Calculated properties

Compound & Symmetry & Functional & Remark & Result \\
\hline
GeSi3O8 & Imm2 & MACE-MPA-0 (machine-learned potential) & - & volume of the conventional unit cell 407.7 Å³; number of atoms in the cell 48; volume per atom 8.494 Å³ \\
Ir5InGa4 & P4/mmm & DFT-PBEsol & - & volume of the conventional unit cell 143.3 Å³; number of atoms in the cell 10 \\
cuprite (copper(I) oxide) & - & rSCAN & - & volume of the conventional unit cell (6 atoms) 76.94 Å³ \\
HgNi3SbO8 & R-3m & r2SCAN+U & - & volume of the conventional unit cell (hexagonal axes) 556.5 Å³; number of atoms in the cell 39 \\
platinum(IV) oxide & P-3m1, no. 164 & hybrid DFT (HSE06) & - & volume of the conventional unit cell 42.24 Å³; number of formula units Z 1 \\
tetragonal LaVO4 & I41/amd & DFT (r2SCAN) & - & volume of the conventional unit cell (Z = 4) 364.8 Å³; volume per atom 15.20 Å³ \\
γ-titanium aluminide & - & r2SCAN+D3(BJ)-ATM & - & volume of the conventional unit cell (2 atoms) 31.71 Å³; volume per atom 15.86 Å³ \\
Mn$_{3}$Co$_{5}$Pd$_{2}$ & P3m1, no. 156 & PET-OMat-S (machine-learned potential) & - & volume of the conventional unit cell (Z = 1) 117.2 Å³ \\
SrCuGa2Al & I-4m2 & r2SCAN+SOC & - & volume of the conventional unit cell 197.0 Å³; number of formula units Z 2 \\
YbMn$_{2}$Sn$_{2}$ & I4/mmm, no. 139 & DFT-PBEsol & not the ground state & volume of the conventional unit cell 201.1 Å³; number of formula units Z 2 \\
TaSe & P2$_{1}$/m, no. 11 & r2SCAN+rVV10 & - & volume of the conventional unit cell (24 atoms) 479.0 Å³ \\
Li2AlMoO4 & P4122 & r2SCAN+U & - & volume of the conventional unit cell 293.8 Å³; number of atoms in the cell 32 \\
CuF & F-43m & BEEF-vdW & - & volume of the conventional unit cell 122.0 Å³; number of atoms in the cell 8 \\
Si3Ge2C & Imm2 & SevenNet-l3i5 (machine-learned potential) & doubtful: it relaxed to a cell whose proportions differ from the given one's by over 8% & volume of the conventional unit cell 208.8 Å³; number of atoms in the cell 12; volume per atom 17.40 Å³ \\
MgHf$_{2}$N$_{3}$ & Immm, no. 71 & DFT (r2SCAN) & - & volume of the conventional unit cell (Z = 2) 134.6 Å³ \\
Mn4CoPtNi4 & P4/m & CHGNet 0.3.0 (machine-learned potential) & not the ground state & volume of the conventional unit cell (Z = 1) 122.4 Å³ \\
SiSn & P3m1, no. 156 & vdW-DF2 & - & volume of the conventional unit cell 185.9 Å³; number of formula units Z 3; volume per atom 30.99 Å³ \\
LaNi$_{2}$Sb$_{2}$ & P4/nmm, no. 129 & DFT (r2SCAN) & - & volume of the conventional unit cell (10 atoms) 202.6 Å³ \\
GaTaSe$_{4}$ & P2/m, no. 10 & PBE+D3(BJ) & - & volume of the conventional unit cell (Z = 1) 134.5 Å³ \\
Si2CSn & Pmn21 & PET-OMat-S (machine-learned potential) & - & volume of the conventional unit cell 145.0 Å³; number of atoms in the cell 8; volume per atom 18.12 Å³ \\
Ca$_{2}$RhCuN & P4/mmm, no. 123 & DFT (r2SCAN) & - & volume of the conventional unit cell 92.59 Å³; number of atoms in the cell 5 \\
SrGe$_{3}$Si & I4mm, no. 107 & DFT-PBEsol & - & volume of the conventional unit cell 213.4 Å³; number of atoms in the cell 10; volume per atom 21.34 Å³ \\
ScGa$_{3}$N$_{4}$ & Pm, no. 6 & DFT-PBEsol & - & volume of the conventional unit cell 96.50 Å³; number of formula units Z 1 \\
InGa$_{2}$BNP$_{3}$ & P1, no. 1 & DFT-PBEsol & - & volume of the conventional unit cell (8 atoms) 130.9 Å³ \\
BaPd$_{2}$In$_{2}$ & I4/mmm, no. 139 & DFT (r2SCAN) & - & volume of the conventional unit cell (20 atoms) 496.0 Å³; volume per atom 24.80 Å³ \\
CaMo$_{4}$Au$_{2}$ & R-3m, no. 166 & DFT (r2SCAN) & - & volume of the conventional unit cell (hexagonal axes) 794.6 Å³; number of atoms in the cell 42 \\
Ca4Bi2O & I4/mmm & DFT (r2SCAN) & - & volume of the conventional unit cell 370.3 Å³; number of formula units Z 2 \\
Ba$_{2}$Pt$_{2}$SnSbGe$_{4}$ & Amm2, no. 38 & DFT (r2SCAN) & - & volume of the conventional unit cell 472.1 Å³; number of formula units Z 2 \\
SrCa$_{2}$Tl & I-4, no. 82 & DFT-PBE & - & volume of the conventional unit cell (Z = 8) 1239 Å³ \\
Sr$_{3}$CaZr$_{4}$O$_{12}$ & P-42m, no. 111 & MACE-MPA-0+D3(BJ) (machine-learned potential) & - & volume of the conventional unit cell 279.3 Å³; number of atoms in the cell 20 \\
Li$_{2}$CdSiS$_{4}$ & Pmn2$_{1}$, no. 31 & hybrid DFT (HSE06) & - & volume of the conventional unit cell 331.4 Å³; number of atoms in the cell 16 \\
SrMg$_{2}$As$_{2}$ & P-3m1, no. 164 & hybrid DFT (HSE06) & - & volume of the conventional unit cell 124.8 Å³; number of formula units Z 1 \\